Computed values

Compound, Space group, Method, Result
FeNiPt, C2, r2SCAN meta-GGA, states at Fermi level with spin-orbit coupling 0.61 per eV per atom; cohesive energy with spin-orbit coupling 4.99 eV/atom
SrGa2Sn, Pnma, r2SCAN meta-GGA, states at Fermi level with spin-orbit coupling 0.25 per eV per atom
MgPdTe, F-43m, r2SCAN meta-GGA, states at Fermi level with spin-orbit coupling 0.04 per eV per atom
BaZrSb2, R-3m, r2SCAN+rVV10, states at Fermi level with spin-orbit coupling 0.20 per eV per atom
Pd9Ga2Sb, P4/mmm, r2SCAN meta-GGA, states at Fermi level with spin-orbit coupling 0.64 per eV per atom
Mg4InSn4, I4/m, r2SCAN meta-GGA, states at Fermi level with spin-orbit coupling 0.45 per eV per atom
CaNi2Sn2, P4/nmm, r2SCAN meta-GGA, states at Fermi level with spin-orbit coupling 0.53 per eV per atom
Pt4Cu3, C2/m, r2SCAN meta-GGA, states at Fermi level with spin-orbit coupling 0.65 per eV per atom; cohesive energy with spin-orbit coupling 4.73 eV/atom
Cu3SnO4, Cm, r2SCAN meta-GGA, states at Fermi level with spin-orbit coupling 0.24 per eV per atom
La2MgRh3Sb4, P-4m2, r2SCAN meta-GGA, states at Fermi level with spin-orbit coupling 0.38 per eV per atom
CsAuHg, Pmma, r2SCAN meta-GGA, states at Fermi level with spin-orbit coupling 0.29 per eV per atom
Co4NiPt5, P4/mmm, r2SCAN meta-GGA, states at Fermi level with spin-orbit coupling 0.82 per eV per atom; cohesive energy with spin-orbit coupling 5.01 eV/atom
Ta3Rh, P4/mmm, r2SCAN meta-GGA, states at Fermi level with spin-orbit coupling 0.75 per eV per atom; cohesive energy with spin-orbit coupling 7.24 eV/atom
LaPtZn, P-62m, r2SCAN meta-GGA, states at Fermi level with spin-orbit coupling 0.69 per eV per atom; cohesive energy with spin-orbit coupling 4.43 eV/atom
Ba3Pt4Zn4, I-43m, r2SCAN meta-GGA, states at Fermi level with spin-orbit coupling 0.33 per eV per atom
Mg5Sb4, Cmce, r2SCAN meta-GGA, states at Fermi level with spin-orbit coupling 0.22 per eV per atom
CsAmTe4, P4/nbm, r2SCAN+rVV10, states at Fermi level with spin-orbit coupling 0.88 per eV per atom
YTa2Al4, I4/mmm, r2SCAN meta-GGA, states at Fermi level with spin-orbit coupling 0.39 per eV per atom; cohesive energy with spin-orbit coupling 5.21 eV/atom
RhCuSn4, I4/mcm, r2SCAN meta-GGA, states at Fermi level with spin-orbit coupling 0.26 per eV per atom
Ag3ReCl8, C222, r2SCAN+rVV10, states at Fermi level with spin-orbit coupling 0.35 per eV per atom
Hf3Co4As4, Pm, r2SCAN meta-GGA, states at Fermi level with spin-orbit coupling 0.34 per eV per atom
NiAu3, I4/mmm, r2SCAN meta-GGA, states at Fermi level with spin-orbit coupling 0.40 per eV per atom
Hg2GeSiAs4, I-4, r2SCAN+rVV10, states at Fermi level with spin-orbit coupling 0.001 per eV per atom
La3HfN4, Pmn21, r2SCAN meta-GGA, states at Fermi level with spin-orbit coupling 0.20 per eV per atom; cohesive energy with spin-orbit coupling 6.17 eV/atom